LiAuSb (P4/nmm) by r2SCAN meta-GGA -> cell volume V 134.5 Å³, number of atoms in the cell 6
Kr (Fm-3m) by optB86b-vdW -> cell volume V 181.9 Å³, number of atoms in the cell 4, volume per atom 45.49 Å³
Mg3(AsO4)2·8H2O (C2/m) by r²SCAN+rVV10 -> cell volume V (74 atoms) 606.8 Å³
Mn4SiGe3 (R3) by PET-OMat-S (machine-learned potential) -> cell volume V (hexagonal axes, 24 atoms) 316.0 Å³, volume per atom 13.17 Å³
Ta2Mn3Ni (P63/mmc) by DFT (PBEsol) -> cell volume V (12 atoms) 151.1 Å³
NiMn3O8 (R-3m) by r²SCAN+U+rVV10 -> cell volume V (hexagonal axes) 370.1 Å³, number of formula units Z 3, volume per atom 10.28 Å³
MoSTe (P63mc) by PBE+D3(BJ) -> cell volume V 121.6 Å³, number of formula units Z 2, volume per atom 20.27 Å³
TiNi3Al4 (I4/mmm) by r2SCAN meta-GGA -> cell volume V (16 atoms) 208.0 Å³
VWN2 (Imm2) by PET-OMAD-S (machine-learned potential) -> cell volume V (Z = 2) 74.12 Å³, volume per atom 9.264 Å³
La3CBi (Pm-3m) by r²SCAN+SOC -> cell volume V 142.7 Å³, number of atoms in the cell 5, volume per atom 28.54 Å³
BaPt2In5 (Immm) by r2SCAN meta-GGA -> cell volume V 391.5 Å³, number of formula units Z 2, volume per atom 24.47 Å³
CuAs3O8 (C2/m) by MACE-MPA-0 (machine-learned potential) -> cell volume V 330.6 Å³, number of formula units Z 2, volume per atom 13.77 Å³
NaAgSe (P4/nmm) by DFT (PBEsol) -> cell volume V (Z = 2) 126.9 Å³, volume per atom 21.15 Å³
Li2S (Pnma) by r²SCAN+rVV10 -> cell volume V (Z = 4) 170.9 Å³
Zr2Si3C4Ge (I-4m2) by r2SCAN meta-GGA -> cell volume V 289.6 Å³, number of formula units Z 2, volume per atom 14.48 Å³
HfO2 (Pbcn) by HSE06 hybrid DFT -> cell volume V 145.0 Å³, number of atoms in the cell 12
La5ScIn2N2 (I4/mmm) by r²SCAN+SOC -> cell volume V 510.8 Å³, number of formula units Z 2
AuAg (R-3m) by HSE06 hybrid DFT -> cell volume V (hexagonal axes) 105.7 Å³, number of formula units Z 3, volume per atom 17.61 Å³
RbKNaAgF6 (F-43m) by r2SCAN meta-GGA -> cell volume V 623.5 Å³, number of atoms in the cell 40
Ti3ZnB4 (P-6m2) by r2SCAN meta-GGA -> cell volume V (Z = 1) 85.20 Å³
MnCu47Sn16 (Cm) by r2SCAN meta-GGA -> cell volume V (128 atoms) 1806 Å³
Ni5Be2H2 (P4/mmm) by r2SCAN meta-GGA -> cell volume V 140.2 Å³, number of atoms in the cell 18
GeSiN2O (Cc) by SevenNet-l3i5 (machine-learned potential) -> cell volume V (Z = 4) 262.3 Å³
ZrTa3Ga2 (Fmm2) by r2SCAN meta-GGA -> cell volume V 419.5 Å³, number of atoms in the cell 24
PtSeS (P21/c) by DFT-LDA -> cell volume V (Z = 4) 240.6 Å³, volume per atom 20.05 Å³
TaV3O8 (C2) by r²SCAN+U -> cell volume V 251.3 Å³, number of atoms in the cell 24
Y3IrPd2Al3 (P-62m) by r2SCAN meta-GGA -> cell volume V 177.1 Å³, number of atoms in the cell 9, volume per atom 19.68 Å³
KInS (Pnma) by PET-OMAD-S (machine-learned potential) -> cell volume V (12 atoms) 323.5 Å³
TiTaIrNi5 (Pmm2) by HSE12 -> cell volume V 96.95 Å³, number of formula units Z 1, volume per atom 12.12 Å³
HfPdGa (P-6m2) by PET-OMat-S (machine-learned potential) -> cell volume V (Z = 1) 51.63 Å³
LaMgGe (Cmcm) by r2SCAN meta-GGA -> cell volume V 346.0 Å³, number of atoms in the cell 12
HfTiZn4 (Pmmm) by HSE06 hybrid DFT -> cell volume V 96.83 Å³, number of formula units Z 1